compound, symmetry, functional, remark, result
Cs3RbCu2P2, Pm, MS-PBEl, -, volume of the unit cell 271.5 Å³; number of formula units Z 1
Pt6InGe, P4/mmm, DFT (r2SCAN), -, volume of the unit cell 125.3 Å³; number of formula units Z 1
ZnAl2Rh2O7, R3m, DFT (r2SCAN), -, volume of the unit cell (hexagonal axes) 366.1 Å³; number of formula units Z 3; volume per atom 10.17 Å³
L12 Al3Y, -, PET-MAD-S 1.6 (machine-learned potential), -, volume of the unit cell (Z = 1) 76.78 Å³
SSe2Te3Zn6, "Pm, monoclinic", DFT-PBEsol, -, volume of the unit cell 293.6 Å³; number of formula units Z 1; volume per atom 24.47 Å³
CdO2Zn, "P-4m2, tetragonal", WC, -, volume of the unit cell 55.54 Å³; number of formula units Z 1
CdCu2O4Sn, "Imm2, orthorhombic", DFT-PBEsol, not the ground state; doubtful, volume of the unit cell 246.1 Å³; number of formula units Z 2; volume per atom 15.38 Å³
Na2RaSnSe4, I-42m, r2SCAN+D3(BJ), -, volume of the unit cell (Z = 2) 485.5 Å³
CrNi, "P4/mmm, tetragonal", DFT (r2SCAN), -, volume of the unit cell 21.54 Å³; number of atoms in the cell 2
C2NbV, "R-3m, rhombohedral", DFT-PBE, -, volume of the unit cell (hexagonal axes) 121.9 Å³; number of atoms in the cell 12
As2Ru3SbZr3, "P-62m, hexagonal", DFT (r2SCAN), -, volume of the unit cell (Z = 1) 155.3 Å³
Hf2CoN2, Fmmm, PET-OMat-S (machine-learned potential), -, volume of the unit cell (20 atoms) 234.1 Å³; volume per atom 11.70 Å³
BaCuMnSe3, "Cmcm, orthorhombic", DFT (r2SCAN), -, volume of the unit cell (Z = 4) 561.5 Å³
BiITe, "Pmmn, orthorhombic", rev-vdW-DF2, -, volume of the unit cell 233.6 Å³; number of atoms in the cell 6
Sc3Zn4Zr, "P4/mmm, tetragonal", DFT (r2SCAN), -, volume of the unit cell (Z = 1) 147.4 Å³
AlCr2O8Sr, "Cm, monoclinic", r2SCAN+U, -, volume of the unit cell (24 atoms) 327.1 Å³
GaP, "Cmc21, orthorhombic", DFT-PBEsol, -, volume of the unit cell 160.5 Å³; number of atoms in the cell 8
C2HfTa2, "Immm, orthorhombic", DFT (r2SCAN), -, volume of the unit cell 136.8 Å³; number of atoms in the cell 10
Ag4AuCuSn2, "Amm2, orthorhombic", DFT (LDA), -, volume of the unit cell 275.2 Å³; number of formula units Z 2
Cd3O4Zn, "I4/mmm, tetragonal", vdW-DF, -, volume of the unit cell (16 atoms) 214.4 Å³
C2GeSi2, "Cm, monoclinic", DFT (r2SCAN), -, volume of the unit cell 245.9 Å³; number of atoms in the cell 20
Fe2LaO6Sb, "R32, rhombohedral", CHGNet 0.3.0 (machine-learned potential), -, volume of the unit cell (hexagonal axes) 366.2 Å³; number of formula units Z 3
Na2P2Th, "P-3m1, trigonal", PET-OMat-S (machine-learned potential), -, volume of the unit cell 123.9 Å³; number of atoms in the cell 5; volume per atom 24.78 Å³
ScGaAl2N4, P4mm, MACE-MPA-0+D3(BJ) (machine-learned potential), -, volume of the unit cell 76.28 Å³; number of atoms in the cell 8; volume per atom 9.536 Å³